DFT results

We ran r²SCAN on LiPo4Te3 (Pm-3m) and found that its polarization-dependent reflectance difference (633 nm) is 0 points. When CsCl-type HfPt is calculated with r²SCAN, the polarization-dependent reflectance difference (633 nm) is 0 points, the mean imaginary relative permittivity ε″ due to interband transitions in the 800–2500 nm range is 28.2, the mean absorption cross section per unit volume of a small sphere in water at wavelengths from 700 to 1350 nm is 3.8 μm² per μm³ and the mean absorption cross section per unit volume of a small sphere in water at wavelengths from 400 to 700 nm is 35.0 μm² per μm³.